First-principles data

- Ta-Cr-Mn-Re compound Ta2CrMn2Re in No. 12: PET-OMat-S (machine-learned potential) unit cell volume 170.9 Å³, number of formula units Z 2
- LiRhTe2 (lithium rhodium telluride) in No. 166: PET-MAD-S 1.6 (machine-learned potential) unit cell volume (hexagonal axes) 271.5 Å³, number of formula units Z 3
- Sc2CoGeSi in No. 12: DFT (r2SCAN) unit cell volume 328.2 Å³, number of formula units Z 4
- Mg-Zn-Ga compound Mg2ZnGa2 in No. 139: DFT (r2SCAN) unit cell volume 179.7 Å³, number of atoms in the cell 10
- Sm3Ni7As2P2 in No. 12: DFT (PBE) unit cell volume 427.0 Å³, number of formula units Z 2
- Ca2SO in No. 123: PET-MAD-S 1.6 (machine-learned potential) unit cell volume (Z = 1) 75.97 Å³
- CaCo2Si2N in I4/mmm: DFT (LDA) unit cell volume 157.2 Å³, number of formula units Z 2
- Ge2BiIn3Te8 in No. 6: PET-OMAD-S (machine-learned potential) (remark: doubtful: it relaxed to a cell whose proportions differ from the given one's by over 8%) unit cell volume 406.1 Å³, number of atoms in the cell 14, volume per atom 29.00 Å³